Calculated properties

Within r2SCAN+rVV10 with HSE06 band edges, a nitrogen substitutional on selenium in Ba2HfSe2S2 (I4/mmm) (remark: further charges may be stable) is found to have an emission width at 300 K (electron capture at charge 0) of 0.36 eV.
Within r2SCAN with HSE06 band edges, a magnesium substitutional on gallium in chalcopyrite silver thiogallate (optimal growth conditions for forming the defect) is found to have a formation energy with Fermi level at valence band top (charge +1) of 1.36 eV, a formation energy with Fermi level at valence band top (charge 0) of 1.21 eV and a formation energy with Fermi level at valence band top (charge -1) of 1.32 eV.
Be3WN4 (P63mc) was studied in r2SCAN+rVV10, where its shear modulus equals 117 GPa and its Young's modulus equals 293 GPa.
Experimentally, Cu3Al (bcc, Im-3m) has a Young's modulus of 81.4 GPa (polycrystal, 873 K). Within r2SCAN, Cu3Al (P63/mmc) is found to have a shear modulus of 54.8 GPa, a Young's modulus of 147 GPa, a Poisson ratio of 0.34, a density of 7.49 g/cm³, a hydrostatic bulk modulus of 152 GPa and a universal anisotropy index of 0.50.
LiTlAg2Br6 (R3) was studied in r2SCAN+rVV10 shifted to the HSE06 gap, where its calculated onset above band gap equals 0.32 eV, its onset of direct absorption at 10 per μm equals 1.97 eV, its direct absorption at 589 nm equals 13 per μm and its efficiency of an ideal solar cell 0.5 μm thick by direct absorption equals 25.0 %.
Sr2Rh4AgSn3 (P-4m2) was studied in r2SCAN, where its states at the Fermi level per eV per atom of its element (Sr 4d) equals 0.30, its states at the Fermi level per eV per atom of its element (Rh 4d) equals 0.41, its states at the Fermi level per eV per atom of its element (Ag 4d) equals 0.089, its states at the Fermi level per eV per atom of its element (Sn 5s) equals 0.046 and its states at the Fermi level per eV per atom of its element (Sn 5p) equals 0.37.
Within r2SCAN, La2MgSi2 (P4/mbm) is found to have a colour CIELAB (L*) of 77, a colour CIELAB (a*) of 0.00, a colour CIELAB (b*) of 1 and a colour CIELAB (C*) of 1.
Within r2SCAN+rVV10, RbZn2InBr6 (C2/c) is found to have an energy above hull of 37 meV/atom, a cohesive energy of 2.71 eV/atom and a density of 4.14 g/cm³.
Within r2SCAN, Y2MoRu5B2 (P4/mbm) is found to have a mean Bader basin volume (Y) of 12.8 Å³, a mean Bader basin volume (Mo) of 14.6 Å³, a mean Bader basin volume (Ru) of 17.0 Å³ and a mean Bader basin volume (B) of 8.4 Å³.
Th2Pt3CuAl4 (P-4m2) was studied in r2SCAN, where its electrons per atom (filled shells, Th 6d) equals 2.8, its band centre from the Fermi level (filled shells, Th 6d) equals -2.54 eV, its electrons per atom (filled shells, Th 5f) equals 0.5, its band centre from the Fermi level (filled shells, Th 5f) equals -1.94 eV, its electrons per atom (filled shells, Pt 5d) equals 9.0 and its band centre from the Fermi level (filled shells, Pt 5d) equals -3.97 eV.
Within rMGGAC, Na2HgSnCl6 (R3) is found to have a mean electron effective mass of 0.76 electron masses.
C16H22N8NiO10 (P-1) was studied in r2SCAN+rVV10, where its distance to the next valence band of its spin equals 0.13 eV and its distance to the valence top of the other spin equals 0.06 eV.
Within PBEsol, Sr3ZnO (Pm-3m) is found to have a formation energy of -1.11 eV per atom.
PdGeSe4 (P2/m) was studied in optPBE-vdW, where its formation energy equals -0.21 eV per atom.
Sn on As's site in SbAsTeSe2 (R3m) was studied in DD-RSH-CAM (remark: further charges may be stable), where its transition level above valence band (+1/-1) equals 0.16 eV and its transition level below conduction band (+1/-1) equals 0.18 eV.
Within r2SCAN, LaIrSbO6 (P312) is found to have a net magnetic moment of 0.11 μB per atom.
Mn4Fe3Ga2 (P-1) was studied in r2SCAN, where its energy of the cheapest swap of two unlike atoms equals -0.03 eV.
Within r2SCAN, Sc5P3 (P63/mcm) is found to have a volume of 18.0 Å³ per atom.
U2Cr30P19 (P-6) was studied in r2SCAN, where its net magnetic moment equals 0.14 μB per atom.
Within r2SCAN with HSE06 band edges, crystalline W3Ir on amorphous HfSiO4 with 7 O/nm² between them (remark: a learned potential made the glass; doubtful) is found to have a hole barrier of 3.141 eV.
Within r2SCAN+rVV10, La8SiP3Cl4 (R-3m) is found to have a field gradient Vzz (Si) of 0.91 ×10²¹ V/m², a field gradient's asymmetry (Si) of 0.00, a field gradient Vzz (P) of 1.28 ×10²¹ V/m² and a field gradient's asymmetry (P) of 0.19.
Within r2SCAN, Fe2CoCuN (P4/mmm) is found to have an absorption of a small sphere in water (400 to 700 nm) of 15 μm²/μm³ and an absorption of a small sphere in water (700 to 1350 nm) of 6.8 μm²/μm³.
Within r2SCAN, Nb2RhPd (P4/mmm) is found to have a nearest neighbours (Nb–Nb) of 2.82 Å and a nearest neighbours (Rh–Pd) of 2.82 Å.
Sr32Ge7RuN32 (C2) was studied in r2SCANh, where its calculated band gap with spin-orbit coupling equals 0.61 eV, its density equals 4.92 g/cm³ and its energy above competing phases equals 42 meV/atom.